DFT results

Calculations on α-silver antimony sulfide (space group C2/c, No. 15) with r2SCAN with HSE06 band edges yield a p-type pinning energy E<sub>pin</sub>(p) − E<sub>VBM</sub> of 0.12 eV and an E<sub>C</sub> − E<sub>F</sub> at the n-type dopability limit of 0.60 eV.
Calculations on marcasite-type ruthenium diphosphide with r2SCAN with HSE06 band edges yield a p-type pinning energy E<sub>pin</sub>(p) − E<sub>VBM</sub> of -0.53 eV and an E<sub>C</sub> − E<sub>F</sub> at the n-type dopability limit of -1.14 eV.
With r2SCAN with HSE06 band edges, we obtain for β-silicon nitride (remark: only lower bounds) a p-type pinning energy E<sub>pin</sub>(p) − E<sub>VBM</sub> of -0.98 eV and an E<sub>C</sub> − E<sub>F</sub> at the n-type dopability limit of 0.48 eV.
Calculations on YAG (YAG) (space group Ia-3d, No. 230) with r2SCAN with HSE06 band edges (remark: only lower bounds) yield a p-type pinning energy E<sub>pin</sub>(p) − E<sub>VBM</sub> of 0.84 eV and an E<sub>C</sub> − E<sub>F</sub> at the n-type dopability limit of -0.16 eV.
With r2SCAN with HSE06 band edges, we obtain for Sr<sub>4</sub>Zr<sub>3</sub>TiO<sub>12</sub> (space group P-1, No. 2) (remark: only lower bounds) a p-type pinning energy E<sub>pin</sub>(p) − E<sub>VBM</sub> of 1.29 eV and an E<sub>C</sub> − E<sub>F</sub> at the n-type dopability limit of -0.66 eV.
Calculations on SrAlF<sub>5</sub> (strontium aluminum fluoride) (space group P2<sub>1</sub>/c, No. 14) with r2SCAN with HSE06 band edges (remark: only lower bounds) yield a p-type pinning energy E<sub>pin</sub>(p) − E<sub>VBM</sub> of 0.62 eV.
Calculations on 1T-platinum disulfide with r2SCAN+rVV10 with HSE06 band edges yield a p-type pinning energy E<sub>pin</sub>(p) − E<sub>VBM</sub> of -1.30 eV and an E<sub>C</sub> − E<sub>F</sub> at the n-type dopability limit of -0.82 eV.
Calculations on LiZn(CO<sub>3</sub>)(OH) (space group Pmn2<sub>1</sub>, No. 31) with r2SCAN with HSE06 band edges (remark: only lower bounds) yield a p-type pinning energy E<sub>pin</sub>(p) − E<sub>VBM</sub> of 1.74 eV and an E<sub>C</sub> − E<sub>F</sub> at the n-type dopability limit of 2.10 eV.
With r2SCAN with HSE06 band edges, we obtain for YF<sub>3</sub> (yttrium fluoride) (space group P-3c1, No. 165) (remark: only lower bounds) a p-type pinning energy E<sub>pin</sub>(p) − E<sub>VBM</sub> of 1.04 eV and an E<sub>C</sub> − E<sub>F</sub> at the n-type dopability limit of 1.36 eV.
Calculations on Ba<sub>2</sub>Ca(BO<sub>3</sub>)<sub>2</sub> (space group C2/m, No. 12) with r2SCAN with HSE06 band edges (remark: only lower bounds) yield a p-type pinning energy E<sub>pin</sub>(p) − E<sub>VBM</sub> of 0.32 eV and an E<sub>C</sub> − E<sub>F</sub> at the n-type dopability limit of 0.58 eV.